Calculated properties

r2SCAN predicts that Mn2AlB2 MAB phase (Cmmm) (+1.2% biaxial strain in the (001) plane) has a longest distance from B to its first shell of neighbours of 1.757 Å and a strain normal to the (001) plane of -0.452 %.